First-principles data

SnAlCuO4 (space group Imma) / DFT (LDA) / volume of the unit cell (Z = 4): 301.1 Å³
Sr2TiReO6 (space group P4/nbm) / DFT (r2SCAN) / volume of the unit cell (Z = 4): 487.6 Å³
MoTa7 (space group I4/mmm) / TM / volume of the unit cell (16 atoms): 281.1 Å³ / volume per atom: 17.57 Å³
Al2InBNP3 (space group Cm) / hybrid DFT (HSE06) / volume of the unit cell (16 atoms): 266.2 Å³